Simulation summary

Cs$_3$NiO$_4$ (I-42m) by r²SCAN+U → density 4.51 g/cm³
Sr$_2$(SO$_4$)F$_2$ (C2/c) by DFT-r2SCAN → density 4.12 g/cm³, cohesive energy 5.21 eV/atom
Cs$_2$CdBr$_4$ (Ama2) by DFT-PBE → density 3.54 g/cm³, energy above competing phases 6 meV/atom, cohesive energy 2.55 eV/atom
Tl2TiCl5 (Cmmm) by DFT-r2SCAN → density 4.40 g/cm³, energy above competing phases 71 meV/atom, cohesive energy 3.39 eV/atom, states at Fermi level 0.16 per eV per atom
Ba$_3$In$_2$N$_4$ (Pnna) by DFT-r2SCAN → density 6.26 g/cm³, energy above competing phases 204 meV/atom, cohesive energy 3.81 eV/atom
Tl$_3$CoCl$_6$ (P2$_1$/c) by r²SCAN+U → density 5.40 g/cm³, energy above competing phases 54 meV/atom, states at Fermi level 0.20 per eV per atom
Li$_3$TlP$_2$ (I-42d) by DFT-r2SCAN → density 4.26 g/cm³, energy above competing phases 48 meV/atom, cohesive energy 2.79 eV/atom
MnFe$_3$Si$_2$ (P-3m1) by DFT-r2SCAN → density 6.55 g/cm³, energy above competing phases 78 meV/atom, cohesive energy 4.64 eV/atom, states at Fermi level 0.50 per eV per atom
Be$_2$N (Fm-3m) by DFT-PBE → density 2.47 g/cm³, energy above competing phases 1061 meV/atom, cohesive energy 4.07 eV/atom, states at Fermi level 0.27 per eV per atom
rhombohedral BN by r²SCAN+D4 → density 2.32 g/cm³, energy above competing phases -1248 meV/atom; vs measured: density = 2.25 g/cm³ (rhombohedral)
BaCu$_3$H$_5$ (I4/mcm) by DFT-r2SCAN → density 4.91 g/cm³, energy above competing phases 152 meV/atom, cohesive energy 2.90 eV/atom
Hf$_6$OsSb$_2$ (P-62m) by DFT-r2SCAN → density 13.15 g/cm³, cohesive energy 6.25 eV/atom, states at Fermi level 0.61 per eV per atom